Within HSEsol, germanium tetrachloride (P21/c) is found to have a unit cell volume of 706.6 Å³ and a number of atoms in the cell of 20.